{"formula": "La₂IrPdCu", "sg": "P4/nmm", "xc": "r2SCAN", "energy above the convex hull [meV atom⁻¹]": 88, "cohesive energy [eV/atom]": 5.20, "D(E_F) [per eV per atom]": 0.35, "γ_band [mJ/(mol K²)]": 4.15, "mass density [g/cm3]": 9.15, "ΔE_f with SOC [eV/atom]": -0.574}
{"formula": "Mn₂Fe₂Co", "sg": "R-3m", "xc": "PBEsol+DMFT", "electronic specific heat coefficient [mJ/(mol K²)]": 30.100}
{"formula": "Rh₂Ni", "sg": "Immm", "xc": "r2SCAN", "lowest zone-centre optic mode frequency (negative when imaginary) [1/cm]": 159.0, "directionally averaged linear coefficient of thermal expansion (CTE) at room temperature [ppm/K]": 8.997, "overall Grueneisen parameter (T = 300 K)": 2.237, "C_P(T = 300 K) [J/(mol K)]": 74.76, "entropy (298.15 K) [J/(mol K)]": 94.05}
{"formula": "BaCdAs₂O₇", "sg": "P-1", "xc": "r2SCAN", "isochoric molar heat capacity at 50 K [J/(mol K)]": 52, "isochoric molar heat capacity at 100 K [J/(mol K)]": 108, "isochoric molar heat capacity at 200 K [J/(mol K)]": 172, "isochoric molar heat capacity at 298 K [J/(mol K)]": 208, "isochoric molar heat capacity at 600 K [J/(mol K)]": 251, "isochoric molar heat capacity at 1000 K [J/(mol K)]": 265}
{"formula": "InTa2Te4", "sg": "Imm2", "xc": "r²SCAN+rVV10", "energy above the convex hull [meV atom⁻¹]": 94, "cohesive energy [eV/atom]": 4.52, "D(E_F) [per eV per atom]": 0.49, "γ_band [mJ/(mol K²)]": 8.05, "mass density [g/cm3]": 7.96, "ΔE_f with SOC [eV/atom]": -0.323}
{"formula": "AgCr(PO₄)₂", "sg": "P-1", "xc": "r²SCAN+U", "energy above the convex hull [meV atom⁻¹]": 78, "D(E_F) [per eV per atom]": 0.05, "γ_band [mJ/(mol K²)]": 1.3, "mass density [g/cm3]": 3.96}
{"formula": "Sc₂AgGa", "sg": "Fm-3m", "xc": "r2SCAN", "energy above the convex hull [meV atom⁻¹]": 17, "cohesive energy [eV/atom]": 3.94, "D(E_F) [per eV per atom]": 0.55, "γ_band [mJ/(mol K²)]": 5.16, "mass density [g/cm3]": 5.72}
{"formula": "MgCo₆P₄", "sg": "P-6m2", "xc": "r2SCAN", "S_vib at 50 K [J/(mol K)]": 8, "S_vib at 100 K [J/(mol K)]": 47, "S_vib at 200 K [J/(mol K)]": 152, "S_vib at 298 K [J/(mol K)]": 239, "S_vib at 600 K [J/(mol K)]": 416, "S_vib at 1000 K [J/(mol K)]": 552}